Calculated properties

Calculations on Fe5Si (Cmmm) with r2SCAN yield a colour CIELAB (L*) of 78, a colour CIELAB (a*) of 2, a colour CIELAB (b*) of 5 and a colour CIELAB (C*) of 5. Calculations on a (101̄0) slab of trigonal Ge₃TeSe₂ (No. 156) (terminated by a half layer of GeTe over GeSe, from the bulk band edges) with r²SCAN+rVV10 yield a surface ionization energy of 4.67 eV. With r2SCAN, we obtain for tetragonal Ca₂RhPtN (No. 123) an interband ε2 (0.5 eV) of 40, an interband ε2 (0.75 eV) of 31, an interband ε2 (1 eV) of 32, an interband ε2 (1.25 eV) of 25, an interband ε2 (1.5 eV) of 23 and an interband ε2 (2 eV) of 14. Calculations on PdPtS4 (C2/m) with r²SCAN+rVV10 yield a mean electron mass of 0.55 m_e. Calculations on hexagonal Au₂Al₂Sn (No. 194) with r2SCAN yield an electrons per atom (filled shells, Au 5d) of 9.5, a band centre from the Fermi level (filled shells, Au 5d) of -5.99 eV, an electrons per atom (filled shells, Al 3p) of 2.1, a band centre from the Fermi level (filled shells, Al 3p) of -4.19 eV, an electrons per atom (filled shells, Sn 5s) of 1.5 and a band centre from the Fermi level (filled shells, Sn 5s) of -7.34 eV. With r2SCAN, we obtain for hexagonal MgCrN₂ (No. 194) (at 600 K) a frequency below which heat is carried (50%) of 205 cm-1 and a frequency below which heat is carried (90%) of 398 cm-1. With r2SCAN, we obtain for monoclinic Sr₃PoO₆ (No. 14) a r2SCAN gap without the coupling of 2.42 eV. Calculations on cubic CaPtBi (No. 216) with r²SCAN+rVV10 yield a reflectance (450 nm) of 42 %, a reflectance (550 nm) of 29 %, a reflectance (633 nm) of 27 % and a reflectance (650 nm) of 30 %. With HSE06+SOC, we obtain for GaSiTe3 (P-31m) a undoped Seebeck coefficient with scattering by density of states (300 K) of 471 μV/K, a undoped Seebeck coefficient with scattering by density of states (600 K) of 147 μV/K and a undoped Seebeck coefficient with scattering by density of states (900 K) of -8 μV/K. Calculations on CaCu5-type EuCu₅ with r2SCAN yield a mean Bader charge (Eu) of 1.31 e and a mean Bader charge (Cu) of -0.26 e. With r²SCAN+rVV10, we obtain for monoclinic Ba₄RhI₅ (No. 12) an electrons per atom (filled shells, Ba 5p) of 6.0, a band centre from the valence band top (filled shells, Ba 5p) of -13.18 eV, an electrons per atom (filled shells, Rh 4d) of 9.2, a band centre from the valence band top (filled shells, Rh 4d) of -0.41 eV, an electrons per atom (filled shells, I 5p) of 5.7 and a band centre from the valence band top (filled shells, I 5p) of -2.63 eV. Calculations on monoclinic Ca₂InSbO₆ (No. 12) with r2SCAN yield a hole mass (at 4° from c) of 1.0 m_e, a hole mass (along b) of 2.6 m_e and a hole mass (at 4° from the normal to the bc plane) of 9.7 m_e. Calculations on the (100) surface of KIO2F2 (Pca21) (4.1 Å film) with HSE06 yield a theoretical band gap of 5.83 eV. Calculations on tetragonal Co₂ZnGa (No. 139) with r2SCAN yield an absorption of a small sphere in water (400 to 700 nm) of 17 μm²/μm³ and an absorption of a small sphere in water (700 to 1350 nm) of 5.4 μm²/μm³. With r2SCAN, we obtain for trigonal NiIrSn₂ (No. 164) a width of hyperbolic range of 0.00 eV and a mean interband ε2 from 800 to 2500 nm of 19. Calculations on Y2PtCu (P21/m) with r2SCAN yield a states at Fermi level with spin-orbit coupling of 0.59 per eV per atom and a cohesive energy with spin-orbit coupling of 5.13 eV/atom. Calculations on a neutral La interstitial in La3CrAlS7 (P63) (24-atom cell, from the pure elements) with r2SCAN (remark: doubtful: the cells may differ in a second way, such as a distortion that only some of them made, so their differences needn't come from the stated change) yield a defect formation energy of 1.73 eV. Calculations on monoclinic Fe₂Ni₅Pd₅ (No. 12) with r2SCAN yield a net moment of 0.98 μB/atom. With r²SCAN+SOC, we obtain for cubic tin(IV) iodide (No. 215) a valence spin splitting of 0.00 meV and a conduction spin splitting of 0.00 meV. Calculations on rhombohedral tin selenohypodiphosphate (No. 148) with HSE06 yield a net moment of 0.00 μB/atom. Calculations on trigonal RaBi₂O₆ (No. 162) with r²SCAN shifted to the HSE06 gap yield a theoretical onset above band gap of 0.55 eV, an onset of direct absorption at 10 per μm of 3.48 eV, a direct absorption at 589 nm of 0.00 per μm and an efficiency of an ideal solar cell 0.5 μm thick by direct absorption of 3.4 %. Calculations on SrAg2InGe (Imm2) with r2SCAN yield a nearest neighbours (Ag–Ge) of 2.57 Å, a nearest neighbours (In–Ge) of 2.76 Å and a nearest neighbours (Sr–Ge) of 3.38 Å. With r²SCAN+rVV10 with HSE06 band edges, we obtain for P2/c MgWO4(010) on I41/a SrMoO4(101) a valence offset (film less substrate) of -0.58 eV and a conduction offset (film less substrate) of -0.95 eV. With r2SCAN, we obtain for rhombohedral Ta₂Al₄C₅ (No. 166) an interband ε2 (3 eV) of 8.8 and an interband ε2 (5 eV) of 9.2.